Calculated properties

r²SCAN+U+rVV10 gives Rb₂NiBr₆ (space group Fm3̄m, No. 225) a formation energy relative to the convex hull of 101 meV atom⁻¹, a total density of states (TDOS) at EF of 0.51 per eV per atom, an unrenormalized Sommerfeld coefficient γ0 of 10.80 mJ/(mol K²) and a density of 4.50 g/cm3.
DFT-r2SCAN gives YCoAl₅ (space group P4/mmm, No. 123) a formation energy relative to the convex hull of 12 meV atom⁻¹, a cohesion energy of 4.28 eV atom⁻¹, a total density of states (TDOS) at EF of 0.26 per eV per atom, an unrenormalized Sommerfeld coefficient γ0 of 4.20 mJ/(mol K²) and a density of 3.93 g/cm3.
DFT-r2SCAN predicts that LaY2Mg3Ir2Pt (space group Amm2) has a formation energy relative to the convex hull of 1 meV atom⁻¹, a cohesion energy of 4.93 eV atom⁻¹, a total density of states (TDOS) at EF of 0.50 per eV per atom, an unrenormalized Sommerfeld coefficient γ0 of 10.62 mJ/(mol K²), a density of 8.39 g/cm3 and a formation enthalpy with spin-orbit coupling of -0.773 eV atom⁻¹.
DFT-r2SCAN gives LaNi4B (space group P6/mmm) a formation energy relative to the convex hull of 0.0 meV atom⁻¹, a cohesion energy of 5.17 eV atom⁻¹, a total density of states (TDOS) at EF of 0.40 per eV per atom, an unrenormalized Sommerfeld coefficient γ0 of 5.70 mJ/(mol K²) and a density of 8.26 g/cm3.